Simulation summary

Ac4AsSe2S (P2/m) | r2SCAN+rVV10 | energy above hull: 6 meV/atom | cohesive energy: 5.50 eV/atom | states at Fermi level: 0.39 per eV per atom | unenhanced Sommerfeld coefficient: 7.44 mJ/(mol K²) | density: 7.89 g/cm³ | formation energy with spin-orbit coupling: -2.131 eV/atom